Calculated properties

crystal & space group & functional & remark & result \\
\hline
AgMg2GaTe4 & I-42m & r2SCAN+rVV10 & - & density 4.81 g cm⁻³; decomposition energy (negative if stable) 15 meV atom⁻¹; cohesive energy (E$_{coh}$) 3.13 eV atom⁻¹ \\
PdSi$_6$ & Pmm2 & r2SCAN & - & density 3.38 g cm⁻³; decomposition energy (negative if stable) 37 meV atom⁻¹; cohesive energy (E$_{coh}$) 4.70 eV atom⁻¹; density of states at the Fermi energy 0.09 per eV per atom \\
BaMg5Bi4 & P-3m1 & r2SCAN & - & density 5.85 g cm⁻³; decomposition energy (negative if stable) 11 meV atom⁻¹; cohesive energy (E$_{coh}$) 2.52 eV atom⁻¹ \\
Fe$_3$As & P6$_3$/mmc & r2SCAN & - & density 7.96 g cm⁻³; decomposition energy (negative if stable) 40 meV atom⁻¹; cohesive energy (E$_{coh}$) 4.24 eV atom⁻¹; density of states at the Fermi energy 0.54 per eV per atom \\
melt-quenched amorphous 66.7SiO$_2$–30B$_2$O$_3$–3.3Li$_2$O (mol%) & - & r2SCAN+rVV10 & a learned potential made the glass & density 2.118 g cm⁻³; E 44.7 GPa; average cation CN 3.59; average distance between bonded atoms 1.548 Å; formation energy -2.77 eV atom⁻¹ \\
NbW$_2$S$_6$ & Cm & r2SCAN+rVV10 & - & density 6.537 g cm⁻³; average nearest-neighbour interatomic distance 2.412 Å; lattice parameter a 12.32 Å; unit-cell parameter b 3.235 Å; c-axis lattice parameter 9.641 Å; β angle of the conventional unit cell 120.3 ° \\
WC-type ZrSe & P-6m2 & PBEsol & - & density 7.28 g cm⁻³; decomposition energy (negative if stable) -149 meV atom⁻¹; density of states at the Fermi energy 0.09 per eV per atom \\
NbNiRhIn & F-43m & r2SCAN & elastically unstable & density 9.89 g cm⁻³ \\
PtCu$_2$Ga & P4/mmm & r2SCAN & - & density 12.39 g cm⁻³; average nearest-neighbour interatomic distance 2.618 Å; lattice parameter a 3.703 Å; c-axis lattice parameter 3.831 Å; avg. NN distance at the Pt site (12 neighbors) 2.649 Å \\
melt-quenched amorphous Si$_{19}$As$_9$Sb$_7$Se$_{65}$ & - & r2SCAN+rVV10 & a learned potential made the glass & density 3.869 g cm⁻³; E 12.220 GPa; CN_avg 2.550; average distance between bonded atoms 2.377 Å; formation energy -0.279 eV atom⁻¹ \\
Ni$_2$PtGeO$_6$ & R3 & r2SCAN+U & - & density 8.03 g cm⁻³; decomposition energy (negative if stable) 92 meV atom⁻¹ \\
AgAl3O5 & P-3m1 & r2SCAN & - & density 4.97 g cm⁻³; decomposition energy (negative if stable) 39 meV atom⁻¹; cohesive energy (E$_{coh}$) 5.86 eV atom⁻¹ \\
NiGeRuO$_5$ & Cc & r2SCAN+U & - & density 6.37 g cm⁻³; decomposition energy (negative if stable) 112 meV atom⁻¹ \\
Zr2MnFe & P4/mmm & r2SCAN & - & density 6.86 g cm⁻³ \\
melt-quenched amorphous 71.3SiO$_2$–14.9B$_2$O$_3$–13.8GeO$_2$ (mol%) & - & r2SCAN+rVV10 & a learned potential made the glass & density 2.413 g cm⁻³; E 56.084 GPa; average cation CN 3.742; average distance between bonded atoms 1.584 Å; formation energy -2.697 eV atom⁻¹ \\
hexagonal Ga2Co3Nd & No. 191 & r2SCAN & - & density 8.31 g cm⁻³ \\